Computed values

r²SCAN+rVV10 predicts that ordered Ba<sub>0.875</sub>Sr<sub>0.125</sub>TiO<sub>3</sub> [I4mm] has a magnetic moment of 0.0 Bohr magnetons per atom.
r²SCAN+rVV10 gives the Cr(110)/Ta<sub>2</sub>Si(101) interface a work of separation of 4.54 J m⁻², an effective work of adhesion min(W<sub>sep</sub>, 2γ_metal) of 4.54 J m⁻², a wetting angle θ of 63 deg and an interfacial spacing d of 1.98 Å.
r²SCAN with spin–orbit coupling predicts that holes in the valence band of Ru<sub>2</sub>TiSi [Fm-3m] (remark: The undoped crystal's own electrons and holes change the coefficient by 10 μV/K or more up to 10¹⁹ per cm³ at 300 K, up to 10¹⁹ at 600 K and up to 10²⁰ at 900 K, and the second set's often at heavier doping and lower temperature too. Those values hang on the gap, and on giving electrons and holes the same relaxation time. HSE06 gives these bands a gap of 0.71 eV) has a Seebeck coefficient (1e+18 cm⁻³ doping, 600 K) of 46 μV/K, a Seebeck coefficient (1e+19 cm⁻³ doping, 600 K) of 95 μV/K and a Seebeck coefficient (1e+20 cm⁻³ doping, 600 K) of 128 μV/K.
DFT-r2SCAN predicts that Ti<sub>4</sub>NbC<sub>3</sub>N<sub>2</sub> [R-3m] has an Im ε<sub>inter</sub> at ħω = 0.5 eV of 64, an Im ε<sub>inter</sub> at ħω = 0.75 eV of 39, an Im ε<sub>inter</sub> at ħω = 1 eV of 14, an Im ε<sub>inter</sub> at ħω = 1.25 eV of 8.0, an Im ε<sub>inter</sub> at ħω = 1.5 eV of 6.1 and an Im ε<sub>inter</sub> at ħω = 2 eV of 6.3.
HSE06 with spin–orbit coupling gives a Zn<sub>0.625</sub>Mg<sub>0.375</sub>S<sub>0.9375</sub>Te<sub>0.0625</sub>/Al<sub>x</sub>Ga<sub>1−x</sub>As (x = 0.4375) heterostructure on GaAs(110) a valence band step from the second layer to the first layer of -1.29 eV, a calculated energy gap of the first layer of 2.84 eV and a calculated energy gap of the second layer of 1.92 eV.
DFT-r2SCAN gives a (103)-oriented La<sub>3</sub>Bi<sub>2</sub>Te surface [Immm] a WF of 3.1 eV.
r²SCAN+rVV10 predicts that AcH<sub>2</sub>(110) grown on MgTe<sub>2</sub>O<sub>5</sub>(001) (remark: this method failed a lab check: work of separation) has a work of separation of 4.07 J m⁻².
r²SCAN+rVV10 predicts that Cs<sub>2</sub>TiTeS<sub>2</sub> [Cmcm] has a DOS effective mass m<sub>d</sub>* of the conduction band of 3.7 m₀, a CB effective density of states at room temperature of 1.8e+20 cm⁻³, a splitting between the lowest and second-lowest conduction bands of 0.42 eV, a hole effective mass m<sub>h</sub>* of 0.89 m₀, a density-of-states mass m<sub>d</sub>* for holes of 1.3 m₀ and a valence-band effective DOS at room temperature of 3.7e+19 cm⁻³.
r²SCAN+rVV10 predicts that Rb<sub>5</sub>Pb<sub>3</sub>Br<sub>12</sub> [P-62m] has a first-neighbor distance r(Pb–Br) of 2.95 Å and a first-neighbor distance r(Rb–Br) of 3.36 Å.
DFT-r2SCAN gives CaCoN [P4<sub>2</sub>/mmc] a distance to the convex hull of 0.0 meV/atom, a cohesive energy E<sub>c</sub> of 4.58 eV/atom and a theoretical density of 4.20 g/cc.
DFT-HSE06 predicts that oxygen-site sulfur (S<sub>O</sub>) (2-fold site) in UPbO<sub>4</sub> [Pbcm] (6.25% S) has an a of 5.759 Å, a cell length b of 8.286 Å, a c-axis lattice parameter of 8.228 Å, an average distance from the impurity site to the 2 nearest atoms of 2.682 Å and a change in cell volume per atom of 6.685 %.
DFT-r2SCAN predicts that Mo<sub>2</sub>Rh<sub>2</sub>Pt<sub>5</sub> [C2/m] has a principal EFG component V<sub>zz</sub> at the Mo site of 2.80 ×10²¹ V/m², a modulus of the molybdenum nuclear quadrupole coupling e²Qq/h of 1.49 MHz, a highest zero-field quadrupole resonance frequency of the Mo nuclei of 0.445 MHz, a principal EFG component V<sub>zz</sub> at the Rh site of -1.92 ×10²¹ V/m² and a rhodium electric field gradient (EFG) asymmetry parameter of 0.84.
r²SCAN+rVV10 gives CH3LiO3 [Pna21] a principal EFG component V<sub>zz</sub> at the Li site of -0.051 ×10²¹ V/m², a lithium electric field gradient (EFG) asymmetry parameter of 0.61, a modulus of the lithium nuclear quadrupole coupling e²Qq/h of 0.050 MHz, a highest zero-field quadrupole resonance frequency of the Li nuclei of 0.026 MHz, a principal EFG component V<sub>zz</sub> at the C site of 4.24 ×10²¹ V/m² and a carbon electric field gradient (EFG) asymmetry parameter of 0.42.
r²SCAN with spin–orbit coupling predicts that free carriers (electrons) in CaBi<sub>2</sub>O<sub>6</sub> [P4<sub>2</sub>/mnm] (remark: The undoped crystal's own electrons and holes change the coefficient by 10 μV/K or more up to 10¹⁸ per cm³ at 300 K, up to 10¹⁹ at 600 K and up to 10¹⁹ at 900 K, and the second set's often at heavier doping and lower temperature too. Those values hang on the gap, and on giving electrons and holes the same relaxation time. r2SCAN usually makes a gap too narrow. HSE06 gives these bands a gap of 0.99 eV) has a Seebeck coefficient (1e+18 cm⁻³ doping, 900 K) of -122 μV/K, a Seebeck coefficient (1e+19 cm⁻³ doping, 900 K) of -126 μV/K and a Seebeck coefficient (1e+20 cm⁻³ doping, 900 K) of -110 μV/K.
DFT-HSE06 gives alluaudite-type NaMnFe<sub>2</sub>(PO<sub>4</sub>)<sub>3</sub> an electronic dielectric constant of 3.26, a real part of the refractive index of 1.81, an optical anisotropy Δn of 0.073, a sub-bandgap reflectance of 0.083 and an electronic part of the polarisability (α<sub>el</sub>) of 22.6 Å³ per formula unit. As measured, it has a refractive index of 1.782 (alluaudite, at 589 nm, least principal value, natural sample, Fe/Mn = 2.29).
DFT-r2SCAN gives HfTaSi [I4/mmm] a density of states at the Fermi level of 0.38 per eV per atom.